First-principles data

At the r²SCAN with HSE06 band edges level, a Ta₃Ag gate on a-Al₂O₃ (remark: a learned potential made the glass; doubtful) shows a hole barrier height of 4.497 eV.
At the r2SCAN level, Zn₁₁GaSn in C2/m, No. 12 shows an energy width ΔE of the hyperbolic window of 0.00 eV and a mean ε2 over 800–2500 nm (interband only, no Drude term) of 127.
According to r2SCAN, Ca₄PtAg₃ in Pm, No. 6 has a stiffness coefficient c46 of 1.3 GPa.
At the r²SCAN+rVV10 level, BaSrTi₂O₆(100) [perovskite (110)]/CdP₂(100) shows a work of separation per unit area of 0.62 J/m², a minimum atom–atom distance between film and substrate of 1.59 Å and an interface dipole of 0.26 eV.
According to r2SCAN, Ba₅PdN in C2/c, No. 15 has an intraband plasma frequency of 1.23 eV, a v_F,rms of 2.35 ×10⁵ m/s, an interconnect figure of merit ρλ of 80.6 ×10⁻¹⁶ Ω m², a lowest plasma frequency ω_p of 1.11 eV, an ω_p,max of 1.32 eV and a resistivity–mean free path product along the best axis of 72.1 ×10⁻¹⁶ Ω m².
At the PET-OMAD-S (machine-learned potential) level, Y₃Zr₂N₄ in P3̄m1, No. 164 shows a lowest optical phonon frequency at Γ (imaginary shown as negative) of 58.65 1/cm.
At the HSE06 + spin-orbit coupling level, tetragonal HfH₂ shows an intrinsic Seebeck coefficient along the a axis at room temperature of -5 uV/K, an intrinsic Seebeck coefficient along the a axis at 600 K of -10 uV/K, an intrinsic Seebeck coefficient along the a axis at 900 K of -16 uV/K, a Seebeck coefficient along c at zero doping and T = 300 K of -5 uV/K, a Seebeck coefficient along c at zero doping and T = 600 K of -11 uV/K and a Seebeck coefficient along c at zero doping and T = 900 K of -18 uV/K.
According to r²SCAN+rVV10 shifted to the HSE06 gap, BaGa₂UCl₈ in Pmmm, No. 47 has a n_a(589 nm) of 2.13, a refractive index along the b axis at 589 nm of 2.09 and an index of refraction along c at a wavelength of 589 nm of 2.05.
According to r2SCAN, CeNiB₄ in I4/mmm, No. 139 has an avg. Bader vol. (Ce) of 16.9 Å3, an avg. Bader vol. (Ni) of 11.2 Å3 and an avg. Bader vol. (B) of 8.4 Å3.
At the r²SCAN+rVV10 level, C₄H₁₄Br₄N₂Pd in P2₁/c, No. 14 shows an electron effective mass parallel to the layers of 0.92 m₀, a density of states effective mass for electrons of 5.3 m₀, an electron effective density of states (Nc) at room temperature of 3e+20 cm⁻³, an energy difference between the first and second conduction bands of 0.00 eV, a hole effective mass m_h* of 0.99 m₀ and an in-plane hole effective mass of 0.67 m₀.
According to r2SCAN, YBi2O4Cl in P4/mmm has a hull distance of 0.0 meV/atom, a cohesive energy of 4.90 eV/atom, a crystallographic density D_x of 7.52 g/cm^3 and a DFT+SOC formation energy of -2.126 eV/atom.
According to HSEsol, a (100) slab of ZrNbSb in Pnma, No. 62 (14.7 Å slab) (remark: doubtful: it includes the strain energy of another functional's geometry) has an E_surf of 2.43 J/m².
At the PET-OMat-S (machine-learned potential) level, Ca4SeTe3 in R3m shows a G_H of 3.83 GPa, an aggregate Young's modulus Y (VRH) of 10.96 GPa, an elastic stiffness c11 of 33.79 GPa, an elastic stiffness c12 of 23.66 GPa, an elastic stiffness c13 of 21.10 GPa and an elastic stiffness c33 of 38.18 GPa.
According to r2SCAN, LaYNiCu in Amm2 has an intraband plasma frequency of 3.66 eV, a v_F,rms of 3.52 ×10⁵ m/s, an interconnect figure of merit ρλ of 14.2 ×10⁻¹⁶ Ω m², a lowest plasma frequency ω_p of 3.10 eV, an ω_p,max of 4.02 eV and a resistivity–mean free path product along the best axis of 11.6 ×10⁻¹⁶ Ω m².
At the LDA level, a (112̄0) slab of MgYAu₂Zn₂ in P3̄m1, No. 164 (6.7 Å slab) shows a calculated band gap of 0.00 eV.
According to r2SCAN, K₂BaOsO₅ in Immm, No. 71 has a magnitude of the Ba quadrupole coupling constant of 80.6 MHz and a Ba NQR frequency ν_NQR (highest line) of 40.4 MHz.